DFT results

Zn<sub>8</sub>Ti<sub>3</sub>Zr (space group P3m1)
functional: DFT (r2SCAN)
zirconium 4d density of states at the Fermi energy per eV per zirconium atom: 0.91
titanium 3d density of states at the Fermi energy per eV per titanium atom: 1.02
zinc 3d density of states at the Fermi energy per eV per zinc atom: 0.015

NiHg<sub>4</sub>F<sub>10</sub> (space group C2/m)
functional: r²SCAN+U
Néel transition temperature: 5.3 K
T<sub>MF</sub>: 12 K
θ<sub>CW</sub>: -11 K
magnon bandwidth: 3.3 meV
largest spin-wave velocity: 1.5 km/s

I4/mmm In(101) on P4/nmm Bi2OS2(001)
functional: r²SCAN+rVV10
remark: this method failed a lab check: work of separation
separation work: 0.486 J/m2

TiOF<sub>2</sub> (space group C222<sub>1</sub>)
functional: DFT (r2SCAN)
ΔE<sub>hull</sub>: 28 meV per atom
cohesive energy E<sub>c</sub>: 5.86 eV atom⁻¹
ρ<sub>calc</sub>: 3.40 g cm⁻³
experiment: TiOF2 (cubic, Pm-3m): density 3.09 g/cm³ (X-ray diffraction)

V<sub>2</sub>O<sub>5</sub> (space group Pnma)
functional: r²SCAN+rVV10
c<sub>v</sub> at 298 K: 0.679 J g⁻¹ K⁻¹

NiTiMg (space group P4/nmm)
functional: PET-OMat-S (machine-learned potential)
modulus of rigidity (Hill average): 41.54 GPa
Hill Young's modulus E<sub>H</sub>: 104.4 GPa
elastic constant C<sub>11</sub>: 141.8 GPa
elastic constant C<sub>12</sub>: 56.55 GPa
elastic constant C<sub>13</sub>: 49.27 GPa
elastic constant C<sub>33</sub>: 80.30 GPa

CaO<sub>3</sub> (space group Aea2)
functional: DFT (PBEsol)
softest optical mode frequency at q = 0 (negative if unstable): 88.85 1/cm
direction-averaged optical dielectric constant: 3.281
isotropically averaged refractive index n(λ → ∞): 1.811

Immm RbO(001) on Fm-3m HfO2(110)
functional: r²SCAN+rVV10
separation work: 0.231 J/m2
shortest film–substrate distance: 3.01 Å
dipole-induced potential shift at the interface: -0.433 eV

Im-3m Na(110) on Pbam Ti<sub>9</sub>Se<sub>2</sub>(100), fit 3
functional: r²SCAN+rVV10
separation work: 1.24 J/m2
shortest film–substrate distance: 3.06 Å
Φ(Na) − Φ(Ti<sub>9</sub>Se<sub>2</sub>): -0.948 eV

MgP<sub>2</sub> (space group P4<sub>3</sub>2<sub>1</sub>2), phosphorus-site sulfur (SP), site 8b at 0.02 0.02 0.63
functional: r²SCAN with HSE06 band edges
zero-phonon line energy E<sub>ZPL</sub> for capture of a hole by the defect with charge 0: 1.39 eV
lattice relaxation energy for hole capture by the 0 charge state: 0.85 eV
average vibrational quantum for hole capture by a center of charge 0: 19 meV
lower limit of the Huang-Rhys parameter for hole capture at q = 0: 44.7
classical energy barrier for hole capture by multiphonon emission at charge 0: 0.09 eV
PL peak position for radiative hole capture by the 0 charge state: 0.54 eV

ilmenite-type TlSbO3 (space group R-3)
functional: r²SCAN+rVV10
one-dimensional rms displacement of Tl atoms at 0 K: 0.040 Å
one-dimensional rms displacement of Sb atoms at 0 K: 0.033 Å
one-dimensional rms displacement of O atoms at 0 K: 0.058 Å

NaHf2VF11 (space group C2/m)
functional: r²SCAN+U
first-order pressure coefficient of the electronic gap: -52.0 meV/GPa
calculated V(dE_g/dV): 3.89 eV
calculated direct-gap volume deformation potential a<sub>V</sub>: 3.84 eV
slope of ln(magnetic moment) vs. ln(volume): 0.04
bulk modulus of elasticity: 74.9 GPa